DFT results

formula & space group & theory & result \\
\hline
RbBi$_4$Se$_7$ & C2/m, monoclinic & DFT (r2SCAN) & volume of the conventional unit cell 1620 Å³; number of atoms in the cell 48 \\
Ag$_3$Zn$_5$ & Cmmm, orthorhombic & DFT (r2SCAN) & volume of the conventional unit cell 243.4 Å³; number of atoms in the cell 16 \\
CaCuAs & P$\bar{6}$2m, hexagonal & rMS-RPBEl & volume of the conventional unit cell 173.4 Å³; number of formula units Z 3 \\
Sc$_6$Ta$_2$C$_7$ & Fm$\bar{3}$m, cubic & DFT (r2SCAN) & volume of the conventional unit cell 768.0 Å³; number of formula units Z 4 \\
KInS$_2$ & I$\bar{4}$m2, tetragonal & TPSS & volume of the conventional unit cell (Z = 2) 214.6 Å³; volume per atom 26.82 Å³ \\
FePtNi4 & P2/m & DFT (PBEsol) & volume of the conventional unit cell 68.68 Å³; number of formula units Z 1; volume per atom 11.45 Å³ \\
Sn3SiO8 & C2/m & rigid-ion Morse (force field) & volume of the conventional unit cell 263.8 Å³; number of atoms in the cell 24 \\
Al$_5$PSb$_4$ & R3m, rhombohedral & DFT (r2SCAN) & volume of the conventional unit cell (hexagonal axes) 827.1 Å³; number of formula units Z 3; volume per atom 27.57 Å³ \\